PBEsol predicts that monoclinic Zn2Ge2P3Sb (No. 5) (remark: doubtful) has an electron effective mass m* of 0.09 mₑ. PBEsol gives orthorhombic AlLuMgO4 (No. 74) (uniaxially strained by -1% along [010]) a lowest optical phonon frequency at Γ (imaginary shown as negative) of 69.40 cm-1, an orientationally averaged electronic relative permittivity ε_r,∞ of 3.630 and a directionally averaged long-wavelength refractive index of 1.905. LDA predicts that monoclinic Zn4Ru2Y3 (No. 12) has a mean density of states in a window of roughly ±0.2 eV centred on E_F of 0.599 states/eV per atom. r2SCAN+D3(BJ) gives trigonal PtHfSSe3 (No. 156) a lowest optical phonon frequency at Γ (imaginary shown as negative) of 22.73 cm-1. r2SCAN shifted to the HSE06 gap predicts that orthorhombic AlAgNa2P2 (No. 72) has a calculated optical absorption onset relative to E_g of 0.24 eV, a lowest photon energy with direct absorption coefficient α_dir ≥ 10 μm⁻¹ of 2.70 eV, a direct-transition absorption coefficient α(589 nm) of 1.2 per μm and an ideal solar cell efficiency η (thickness L = 0.5 μm, direct absorption) of 20.9 %. r2SCAN+rVV10 gives cubic In4Sb3As (No. 215) a specific heat (300 K) of 0.215 kJ/(kg K). r2SCAN+U gives triclinic CrMgP2O7 (No. 2) an elastic constant C44 of 34.2 GPa, an elastic constant C55 of 25.2 GPa, an elastic constant C66 of 57.2 GPa, an elastic constant C14 of 6.9 GPa, an elastic constant C15 of -15.6 GPa and an elastic constant C16 of -3.1 GPa. SevenNet-l3i5 (machine-learned potential) predicts that cubic HfMgF6 (No. 225) has a lowest optical phonon frequency at Γ (imaginary shown as negative) of 21.03 cm-1. r²SCAN gives FeSbSe (P21/c) a valence-band Fröhlich constant of 0.272, a hole polaron binding energy of 10 meV, a m_pol (holes) of 1.1 mₑ and an effective LO phonon energy ħω_LO of 37 meV. r²SCAN gives NaCl-type thulium arsenide(111) surface (a half layer of Tm termination above As) a work function φ of 2.05 eV. HISS gives tetragonal InAgAuPd (No. 119) ((100) in-plane biaxial strain of -3.6%) a mean density of states in a window of roughly ±0.2 eV centred on E_F of 0.261 states/eV per atom, an avg. Fermi velocity v_F of 13.62 10⁵ m/s, an energy difference ΔE with respect to the unstrained lattice of 19.65 meV/atom and a mean in-plane stress σ_∥ (positive = tensile) of -6.032 GPa. r2SCAN+rVV10 gives monoclinic SnHfSe4 (No. 10) a Hf–Se nearest-neighbor distance of 2.67 Å and a Sn–Se nearest-neighbor distance of 2.69 Å. SevenNet-l3i5 (machine-learned potential) gives triclinic GaAlIn2Se4 (No. 1) an E_f of -0.56 eV/atom. SevenNet-0 (machine-learned potential) gives Ca2Ni3CuGe2 (P3m1) a bulk modulus B of 61 GPa. HSE06 gives F on O's site next to S on O's site in wurtzite ZnO (P63mc) (remark: the host may rearrange around S_O(+2)) an E_b for E_F at the VBM (isolated defects minus complex) of -0.13 eV. r2SCAN+rVV10 gives amorphous indium-germanium-antimony-tellurium (15 at.% In, 23 at.% Ge, 24 at.% Sb and 38 at.% Te) (remark: a learned potential made the glass) a c_v (harmonic, 100 K) of 0.180 kJ/(kg K), a c_v (harmonic, 150 K) of 0.201 kJ/(kg K), a c_v (harmonic, 200 K) of 0.210 kJ/(kg K), a c_v (harmonic, 250 K) of 0.215 kJ/(kg K), a c_v (harmonic, 300 K) of 0.217 kJ/(kg K) and a c_v (harmonic, 400 K) of 0.220 kJ/(kg K).